DFT results

According to GGA-PBEsol, B1 CaSe has a unit-cell volume (Z = 4) of 202.9 Å³.

According to r²SCAN, CuIn2Bi (R3m) has a volume of the unit cell (hexagonal axes, 12 atoms) of 296.7 Å³.

At the OFR2 level, CrAl (Pm-3m) (remark: not the ground state) shows a volume of the unit cell of 27.29 Å³ and a number of atoms in the cell of 2.

At the SevenNet-0 (machine-learned potential) level, ZnSiO₃ (Ibam) shows a unit cell volume of 577.7 Å³, a number of atoms in the cell of 40 and a volume per atom of 14.44 Å³.

According to r²SCAN, La₃LuZr₄O₁₄ (R-3m) has a unit-cell volume (hexagonal axes) of 922.7 Å³, a number of formula units Z of 3 and a volume per atom of 13.98 Å³.

At the PET-OMat-S (machine-learned potential) level, Zn₅SeTe₄ (Imm2) shows a unit cell volume of 566.2 Å³ and a number of formula units Z of 2.

According to HSEsol, PdF₄ (I4₁md) has a cell volume V of 249.8 Å³ and a number of formula units Z of 4.

At the r²SCAN+D3(BJ)-ATM level, Ti2W10Al3Cu (Fmm2) shows a volume of the unit cell (Z = 4) of 971.0 Å³.